Calculated properties

Task: estimate the r2SCAN meta-GGA result for Ta5N6 in P63/mcm.
Answer: unit-cell volume (Z = 2) 242.7 Å³

Q: What does EAM (force field) give for Fe2Co2PtNi3 in Pmm2?
A: The unit-cell volume is 91.09 Å³, the number of atoms in the cell is 8 and the volume per atom is 11.39 Å³.

Task: estimate the r2SCAN meta-GGA result for ScIrRhGa in #216.
Answer: unit-cell volume (16 atoms) 238.4 Å³

Q: What does SevenNet-l3i5 (machine-learned potential) give for FeB-type TiSi in Pnma?
A: The unit-cell volume is 119.4 Å³, the number of atoms in the cell is 8 and the volume per atom is 14.92 Å³.

Task: estimate the r2SCAN meta-GGA result for Ca2N2Cl in #15.
Answer: unit-cell volume (20 atoms) 340.2 Å³ and volume per atom 17.01 Å³

Task: estimate the MACE-MPA-0 (machine-learned potential) result for Sc2CuGe2 in #12.
Answer: unit-cell volume (20 atoms) 356.9 Å³ and volume per atom 17.84 Å³

Task: estimate the PET-OMat-S (machine-learned potential) result for γ-TiAl in P4/mmm.
Answer: unit-cell volume (Z = 1) 32.46 Å³

Q: What does r2SCAN meta-GGA give for Nb in Im-3m?
A: The unit-cell volume (2 atoms) is 36.09 Å³.

Q: What does PET-OMat-S (machine-learned potential) give for Ta5Ru7 in #164?
A: The unit-cell volume is 191.5 Å³ and the number of formula units Z is 1.

Q: What does DFT (PBEsol) give for D022 NbAl3?
A: The unit-cell volume is 125.3 Å³, the number of atoms in the cell is 8 and the volume per atom is 15.66 Å³.

Q: What does r2SCAN meta-GGA give for Cs2WO4 in #227?
A: The unit-cell volume (56 atoms) is 1268 Å³.

Q: What does rev-vdW-DF2 give for Pb2HfZrO6 in #1?
A: The unit-cell volume is 143.1 Å³ and the number of formula units Z is 1.

Q: What does DFT (PBEsol) give for Ag5CoSn2 in #160?
A: The unit-cell volume (hexagonal axes, 24 atoms) is 412.2 Å³.

Task: estimate the SOGGA11 result for Au2Ag2SnSb in #107.
Answer: unit-cell volume (12 atoms) 250.4 Å³ and volume per atom 20.87 Å³

Q: What does HSE06+D3(BJ) give for ScFBrI in #160?
A: The unit-cell volume (hexagonal axes, Z = 3) is 266.7 Å³.

Task: estimate the r2SCAN meta-GGA result for delta-MoN in #186.
Answer: unit-cell volume (16 atoms) 160.6 Å³ and volume per atom 10.04 Å³